Fe1 Ge2 Sr1 (No. 11) by r²SCAN => number of electrons in occupied 3d states per Fe atom 6.7, normalized first moment of the occupied Fe 3d projected density of states about EF -2.63 eV, number of electrons in occupied 4s states per Ge atom 1.5, normalized first moment of the occupied Ge 4s projected density of states about EF -8.64 eV, number of electrons in occupied 4p states per Ge atom 3.3, normalized first moment of the occupied Ge 4p projected density of states about EF -2.74 eV
Au1 Ca2 In2 Pd3 (No. 156) by r²SCAN => number of electrons in occupied 5p states per In atom 2.3, normalized first moment of the occupied In 5p projected density of states about EF -2.78 eV
RbGe2SiP3 (Pmc21) by r2SCAN+rVV10 => number of electrons in occupied 3p states per P atom 3.7, phosphorus 3p band centre (filled states only, valence band top at zero) -3.01 eV
Rb2KPbF8 (P2/m) by r²SCAN => number of electrons in occupied 6p states per Pb atom 0.7, lead 6p band centre (filled states only, valence band top at zero) -2.33 eV, number of electrons in occupied 2p states per F atom 5.6, fluorine 2p band centre (filled states only, valence band top at zero) -0.93 eV